AgZnGaS3 (space group No. 8) by HSE06 -> unit-cell volume (Z = 2) 254.1 Å³
TiNb2Te6 (space group R-3) by vdW-DF-cx -> unit-cell volume (hexagonal axes) 691.2 Å³, number of atoms in the cell 27
In2GaAl2As5 (space group No. 8) by PBEsol -> unit-cell volume (20 atoms) 496.9 Å³
Ba2SrHgO4 (space group No. 10) by r2SCAN -> unit-cell volume 156.0 Å³, number of formula units Z 1
MgCd3Zn2Se6 (space group P3m1) by r2SCAN -> unit-cell volume 315.1 Å³, number of atoms in the cell 12
Pb3SnSe4 (space group No. 166) by GFN1-xTB (tight binding) -> unit-cell volume (hexagonal axes, Z = 3) 600.0 Å³
UTaC2 (space group No. 62) by r2SCAN -> unit-cell volume (Z = 4) 213.6 Å³, volume per atom 13.35 Å³
YAlSi (space group I41md) by SevenNet-l3i5 (machine-learned potential) -> unit-cell volume (Z = 4) 243.9 Å³, volume per atom 20.32 Å³
Sr2CuGe (space group R3m) by MACE-MPA-0 (machine-learned potential) -> unit-cell volume (hexagonal axes, 12 atoms) 397.6 Å³
GaAl2As2P (space group P3m1) by PET-MAD-S 1.6 (machine-learned potential) -> unit-cell volume 132.4 Å³, number of formula units Z 1
FeCo2S4 (space group No. 12) by SevenNet-l3i5 (machine-learned potential) -> unit-cell volume 194.2 Å³, number of formula units Z 2
Sr3Fe3NbSi2O14 (space group P321) by r²SCAN+U -> unit-cell volume (23 atoms) 308.2 Å³